- Nb6WMo [Amm2, orthorhombic]: r2SCAN meta-GGA D(EF) with spin-orbit interaction 1.03 per eV per atom
- HfTi2B4 [Immm, orthorhombic]: r2SCAN meta-GGA D(EF) with spin-orbit interaction 0.28 per eV per atom, binding energy per atom relative to free atoms (SOC included) 6.69 eV atom⁻¹